| Formula | Symmetry | Method | Result |
|---|---|---|---|
| ZnFe2Cr3O8 | R-3m | r²SCAN | cell volume (hexagonal axes, 42 atoms) 436.0 Å³ |
| RuMoNb₂ | Fm3̄m | HSE06 | volume of the conventional unit cell (16 atoms) 255.1 Å³; volume per atom 15.95 Å³ |
| NbVLi₂O₆ | R3̄ | MACE-MPA-0+D3(BJ) (machine-learned potential) | unit cell volume (hexagonal axes) 303.3 Å³; number of atoms in the cell 30; volume per atom 10.11 Å³ |
| Zn₂Ag₄Mg₃ | C2/m | r²SCAN | volume of the unit cell (18 atoms) 305.6 Å³; volume per atom 16.98 Å³ |